Computed values

1. Ge$_{5}$Se$_{4}$Te in Immm, #71: DFT (PBEsol) cell volume V (20 atoms) 447.1 Å³
2. rubidium platinum mercury hydride Rb$_{2}$PtHgH$_{6}$ in P$\bar{3}$m1, #164: r2SCAN+rVV10 cell volume V (10 atoms) 215.8 Å³
3. PbSe2 in I4/mcm: r2SCAN meta-GGA cell volume V (Z = 4) 327.4 Å³
4. Ti$_{3}$Ru intermetallic in Immm, #71: optB86b-vdW cell volume V 123.4 Å³, number of atoms in the cell 8